Bi$_2$ClLaO$_4$ in No. 123; Slack's formula on r2SCAN+rVV10's elastic constants; κ$_{lat}$ at room temperature from Slack's equation: 3.1 W/mK
Ba$_{16}$LaMn$_7$O$_{32}$ in No. 12; Slack's formula on r2SCAN+U's elastic constants; κ$_{lat}$ at room temperature from Slack's equation: 2.0 W/mK
Ga$_4$GeSb$_2$Te in No. 121; Slack's formula on r2SCAN+rVV10's elastic constants; κ$_{lat}$ at room temperature from Slack's equation: 7.25 W/mK